cubic Na3Sb; PBE+SOC; mean electron effective mass: 0.05 m_e
Ti3CN (R3m); PET-OMat-S (machine-learned potential); lowest optical phonon at the zone centre (negative if imaginary): 154.1 cm⁻¹
AlB2N3 (I-4m2), (100) in-plane biaxial strain of +1%; HSE06@PBE; calculated smallest direct gap: 4.933 eV
intermetallic Na4HgCd2Al (P-4m2), ISPIN = 1; r2SCAN; formation energy: -0.09 eV/atom
lithium barium silver sulfide (LiBaAgS2) (P4/nmm); HSE06; calculated least direct gap: 2.64 eV; density: 4.88 g/cm³; energy above competing phases: 53 meV/atom
LaAsS (Pnma); r2SCAN; density: 5.60 g/cm³; cohesive energy: 5.16 eV/atom
rock-salt SnAs, +2% strain applied along the [001] axis; SevenNet-0 (machine-learned potential); energy relative to the unstrained cell: 3.696 meV/atom; uniaxial stress, positive in tension: 2.338 GPa
2H-LiNbS2; HSE06; calculated least direct gap: 1.95 eV